Simulation summary

Compound, Space group, Case, Functional, Result
Cu1 Ga1 O1 Sc4, "Cmcm, No. 63", -, r2SCAN meta-GGA, E above hull 94 meV/atom; atomisation energy per atom 4.84 eV atom⁻¹; DOS(E_F) 0.08 per eV per atom; band-structure Sommerfeld coefficient γ_band 1.33 mJ/(mol K²); mass per unit volume 4.40 g/cc
Hf2VGe2, P4/mbm, -, PBEsol+DMFT, coefficient of the T-linear term in the electronic heat capacity 7.430 mJ/(mol K²)
Ta3W2Mo, P2/m, -, PBEsol+DMFT, coefficient of the T-linear term in the electronic heat capacity 11.784 mJ/(mol K²)
Co5 Rh1 Te12, "C2/m, No. 12", -, r2SCAN+rVV10, E above hull 42 meV/atom; atomisation energy per atom 3.58 eV atom⁻¹; DOS(E_F) 0.45 per eV per atom; band-structure Sommerfeld coefficient γ_band 18.9 mJ/(mol K²); mass per unit volume 7.63 g/cc; SOC-corrected formation energy -0.197 eV atom⁻¹
Pd8Au2S, P-1, -, r2SCAN meta-GGA, E above hull 17 meV/atom; atomisation energy per atom 4.00 eV atom⁻¹; DOS(E_F) 0.50 per eV per atom; band-structure Sommerfeld coefficient γ_band 12.9 mJ/(mol K²); mass per unit volume 12.28 g/cc; SOC-corrected formation energy -0.122 eV atom⁻¹
Ti4BeBi2, I4/mcm, -, r2SCAN+DMFT at 600 K with a fixed double counting, relative DMFT spectral weight of the magnetic ions at the poorer gap edge (taken as 0 for no gap or a gap set by a wide band) 0.00 %; electronic heat capacity coefficient by DMFT 34.44 mJ/(mol K²)
As1 Fe3, "Pm3̄m, No. 221", "(111) surface plane, film thickness 4.1 Å", PBEsol+DMFT, coefficient of the T-linear term in the electronic heat capacity 134.96 mJ/(mol K²)
Cs₂V₂O₆·H₂O, "Pbcm, No. 57", -, r2SCAN meta-GGA, "constant-volume heat capacity (Cv, 50 K) 84 J/(mol K); constant-volume heat capacity (Cv, 100 K) 136 J/(mol K); constant-volume heat capacity (Cv, 200 K) 194 J/(mol K); constant-volume heat capacity (Cv, 298 K) 228 J/(mol K); constant-volume heat capacity (Cv, 600 K) 276 J/(mol K); constant-volume heat capacity (Cv, 1000 K) 296 J/(mol K)"
Ta2VW3, P4/mmm, -, PBEsol+DMFT, coefficient of the T-linear term in the electronic heat capacity 11.964 mJ/(mol K²)
Ga2 Ir2 Mg1 Sr1, "P3̄m1, No. 164", -, r2SCAN meta-GGA, E above hull 23 meV/atom; atomisation energy per atom 4.48 eV atom⁻¹; DOS(E_F) 0.32 per eV per atom; band-structure Sommerfeld coefficient γ_band 4.56 mJ/(mol K²); mass per unit volume 8.98 g/cc; SOC-corrected formation energy -0.561 eV atom⁻¹
B6 In1 Mn1 O18 Sr6, "P1̄, No. 2", -, r2SCAN+U, "constant-volume heat capacity (Cv, 50 K) 93 J/(mol K); constant-volume heat capacity (Cv, 100 K) 253 J/(mol K); constant-volume heat capacity (Cv, 200 K) 438 J/(mol K); constant-volume heat capacity (Cv, 298 K) 541 J/(mol K); constant-volume heat capacity (Cv, 600 K) 691 J/(mol K); constant-volume heat capacity (Cv, 1000 K) 752 J/(mol K)"
Rh5 Zn1, "C2/m, No. 12", -, r2SCAN meta-GGA, E above hull 47 meV/atom; atomisation energy per atom 4.88 eV atom⁻¹; DOS(E_F) 1.22 per eV per atom; band-structure Sommerfeld coefficient γ_band 17.28 mJ/(mol K²); mass per unit volume 11.74 g/cc
Ti5NbCo4, P4/mmm, "(110) surface, 6.3 Å film", PBEsol+DMFT, coefficient of the T-linear term in the electronic heat capacity 35.46 mJ/(mol K²)
Au2 C1 La8, "C2/m, No. 12", -, r2SCAN meta-GGA, E above hull 42 meV/atom; atomisation energy per atom 4.54 eV atom⁻¹; DOS(E_F) 0.89 per eV per atom; band-structure Sommerfeld coefficient γ_band 23.0 mJ/(mol K²); mass per unit volume 7.10 g/cc; SOC-corrected formation energy -0.375 eV atom⁻¹
Co1 S3 V1, "P2₁/m, No. 11", -, PBEsol+DMFT, coefficient of the T-linear term in the electronic heat capacity 7.695 mJ/(mol K²)
Fe2 O4 Tm1, "R3̄m, No. 166", -, r2SCAN meta-GGA, E above hull 46 meV/atom; DOS(E_F) 0.15 per eV per atom; band-structure Sommerfeld coefficient γ_band 2.38 mJ/(mol K²); mass per unit volume 6.79 g/cc; M_tot (excl. 4f) 0.00 μB per formula unit
Ba1 Cu1 F8 Sr2, "P1̄, No. 2", -, r2SCAN meta-GGA, lattice vibrational entropy at 50 K 35 J/(mol K); lattice vibrational entropy at 100 K 110 J/(mol K); lattice vibrational entropy at 200 K 248 J/(mol K); lattice vibrational entropy at 298 K 350 J/(mol K); lattice vibrational entropy at 600 K 547 J/(mol K); lattice vibrational entropy at 1000 K 697 J/(mol K)
Ba1 Mn3 O14 P4, "P2₁/c, No. 14", -, r2SCAN+U, lattice vibrational entropy at 50 K 29 J/(mol K); lattice vibrational entropy at 100 K 103 J/(mol K); lattice vibrational entropy at 200 K 262 J/(mol K); lattice vibrational entropy at 298 K 394 J/(mol K); lattice vibrational entropy at 600 K 691 J/(mol K); lattice vibrational entropy at 1000 K 948 J/(mol K)
Al2 Ti3 Zn4, "C2/m, No. 12", -, r2SCAN meta-GGA, E above hull 36 meV/atom; atomisation energy per atom 3.33 eV atom⁻¹; DOS(E_F) 0.54 per eV per atom; band-structure Sommerfeld coefficient γ_band 11.43 mJ/(mol K²); mass per unit volume 5.58 g/cc
HfNbMn, I4mm, -, r2SCAN meta-GGA, E above hull 140 meV/atom; atomisation energy per atom 5.30 eV atom⁻¹; DOS(E_F) 0.85 per eV per atom; band-structure Sommerfeld coefficient γ_band 6.03 mJ/(mol K²); mass per unit volume 10.94 g/cc; SOC-corrected formation energy 0.036 eV atom⁻¹
Ag4 F7 Mg1, "C2/m, No. 12", -, r2SCAN meta-GGA, E above hull 46 meV/atom; atomisation energy per atom 3.45 eV atom⁻¹; DOS(E_F) 0.37 per eV per atom; band-structure Sommerfeld coefficient γ_band 10.4 mJ/(mol K²); mass per unit volume 6.17 g/cc
CoRhSe4, P2/m, -, r2SCAN+rVV10, E above hull 74 meV/atom; atomisation energy per atom 3.97 eV atom⁻¹; DOS(E_F) 0.67 per eV per atom; band-structure Sommerfeld coefficient γ_band 9.42 mJ/(mol K²); mass per unit volume 7.14 g/cc
GaAl5Sb6, C222, -, r2SCAN meta-GGA, lowest zone-center optical phonon frequency (negative if imaginary) 61.23 cm-1; orientation-averaged linear thermal expansion coefficient α_L(300 K) 4.855 ppm/°C; Grüneisen parameter at room temperature 0.628; molar heat capacity at constant pressure and 300 K 275.3 J/(mol K); entropy at 298.15 K 396.2 J/(mol K)
Ag1 Au1 Cd2, "Fm3̄m, No. 225", -, r2SCAN meta-GGA, E above hull 3 meV/atom; atomisation energy per atom 2.27 eV atom⁻¹; DOS(E_F) 0.24 per eV per atom; band-structure Sommerfeld coefficient γ_band 2.28 mJ/(mol K²); mass per unit volume 11.75 g/cc; SOC-corrected formation energy -0.160 eV atom⁻¹